Simulation summary

compound; symmetry; system; method; remark; result
wurtzite ZnO; -; Vac_{O}–Al_{Zn}; DFT-HSE06; -; "total magnetic moment in charge state +3 0 μB; total magnetic moment in charge state +1 0 μB"
zinc-blende ZnSe; F-43m; N on Se's site; DFT-HSE06; -; total magnetic moment in charge state -1 0 μB
4H-SiC; -; N_{C}–B_{Si}; DFT-HSE06; -; total magnetic moment in charge state 0 0 μB
ZnGaInO4; P2/m; Vac_{Ga}–Hf_{In}, chemically ordered alloy; DFT-HSE06; "Hf_In–v_Ga(+2) can rearrange into a lower defect; the host may rearrange around Hf_In–v_Ga(+2); Hf_In–v_Ga can rearrange into a lower defect; another spin is within 0.1 eV"; total magnetic moment in charge state +2 0 μB
monoclinic Ga2O3; -; Hf_{Ga}–Fe_{Ga}; DFT-HSE06; -; "total magnetic moment in charge state +1 5 μB; total magnetic moment in charge state 0 4 μB"
C; Fd-3m; Sn_{C}–As_{C}; DFT-HSE06; As_C–Sn_C(+1) may not be converged; total magnetic moment in charge state +1 0 μB
2H-MoS2; P63/mmc; Cl on S's site next to interstitial H; DFT-HSE06; -; "total magnetic moment in charge state +2 0 μB; total magnetic moment in charge state 0 0 μB; total magnetic moment in charge state -1 1 μB"
ZB GaAs; -; S_{As}–Cu_{Ga}; DFT-HSE06; -; "total magnetic moment in charge state 0 1 μB; total magnetic moment in charge state -1 0 μB"